Computed values

With DFT (r2SCAN), we obtain for ZrTiRh (P4/nmm) an EFG Vzz (Zr) of 0.69 ×10²¹ V/m², a Zr-site field-gradient asymmetry parameter of 0.00, an absolute value of eQV_zz/h at the zirconium nucleus of 2.95 MHz, a highest-frequency Zr NQR line of 0.885 MHz, an EFG Vzz (Ti) of 0.75 ×10²¹ V/m² and a Ti-site field-gradient asymmetry parameter of 0.00.
With DFT (r2SCAN), we obtain for Zn₄B₆O₁₃ (No. 217) (remark: signs depend on the cell's orientation) a second harmonic generation (SHG) coefficient d14 of 0.85 pm/V.
Calculations on CaMnSb2 (P4/nmm) with r2SCAN+rVV10 yield a mean atomic volume of 25.6 Å³/atom.
Calculations on the point defect Ni_Cu in monoclinic Cu₂SiS₃ (site 4a at 0 0.25 0.5) with r2SCAN with HSE06 band edges yield a no-phonon line energy for hole trapping by the defect in charge state -1 of 1.67 eV, a lattice relaxation energy for hole capture by the -1 charge state of 0.19 eV, an average phonon energy for hole capture in charge state -1 of 38 meV, a lower-bound estimate of the Huang–Rhys parameter S for hole trapping in charge state -1 of 5.0, a classical energy barrier for hole capture by multiphonon emission at charge -1 of 2.94 eV and an emission maximum assuming radiative hole capture by a center of charge -1 of 1.48 eV.
With DFT (r2SCAN), we obtain for InSc₆As₂Se₃ (No. 12) a mean Bader atomic volume of scandium of 11.6 Å^3, a mean Bader atomic volume of indium of 33.9 Å^3, a mean Bader atomic volume of arsenic of 30.5 Å^3 and a mean Bader atomic volume of selenium of 30.2 Å^3.
Calculations on CaCu3Ga2Sb2O12 (Pn-3) with DFT (r2SCAN) yield a ΔHf of -1.65 eV atom⁻¹.
With r2SCAN+rVV10, we obtain for F-43m CdS(100) on Fm-3m NaBr(100) an ideal work of separation of 0.534 J/m², a minimum distance across the interface d_min of 2.83 Å and an interfacial dipole of 0.698 eV.
Calculations on the point defect Ge_Mg in olivine-type Mg₂GeSe₄ (site 4a at 0 0 0) with hybrid DFT (HSE06) (remark: further charges may be stable) yield a (2+/+) defect level above the top of the valence band of 0.48 eV, a (2+/+) defect level below the bottom of the conduction band of 1.95 eV, a (+/0) defect level above the top of the valence band of 0.79 eV and a donor ionization energy (+/0) of 1.64 eV.
With DFT (r2SCAN), we obtain for Ga₂InCa₂ (No. 65) an interband ε2 at 3 eV of 12 and an interband ε2 at 5 eV of 4.6.
With DFT (r2SCAN), we obtain for Sc3CoSn2 (Pnma) a density of states at the Fermi level with spin-orbit coupling of 0.41 per eV per atom.
With PET-OMat-S (machine-learned potential), we obtain for MgFePd2 (Pmmm) (remark: not the ground state) a ΔHf of -0.33 eV atom⁻¹.
Calculations on FeWTa₂ (No. 225) with DFT (r2SCAN) yield an ε′(633 nm) of 9.1 and an imaginary dielectric function ε2(633 nm) of 42.